We ran r²SCAN on RhZn7 in Fm-3m and found that its first-step mass loss due to Zn release is 17.5 %.